Simulation summary

tetragonal PtCoFe (I4mm), (100) facet, 4.0 Å thick
functional: HSE06
remark: doubtful: it includes the strain energy of another functional's geometry
specific surface energy: 1.88 J m⁻²

beta-FeTiH (Pmma), (001) facet, terminated by half a plane of H over Ti
functional: r2SCAN
specific surface energy: 1.59 J m⁻²

monoclinic Ga7BN8 (Cm), (001) facet
functional: r2SCAN
specific surface energy: 1.56 J m⁻²

KAgSn3 (I4mm), (105) surface
functional: r2SCAN
specific surface energy: 0.47 J m⁻²

orthorhombic NiMgSi (Pnma), (010) facet, 4.0 Å thick
functional: TM
remark: doubtful: it includes the strain energy of another functional's geometry
specific surface energy: 1.64 J m⁻²

hexagonal Pd5Sr4As3 (P-6m2), (11-28) facet
functional: r2SCAN
specific surface energy: 0.92 J m⁻²

cubic W2RbO6 (Fd-3m), (110) facet
functional: r2SCAN
specific surface energy: 0.69 J m⁻²

tetragonal CoNb4Si (P4/mcc), (221) facet, spin-unpolarized
functional: r2SCAN
specific surface energy: 2.71 J m⁻²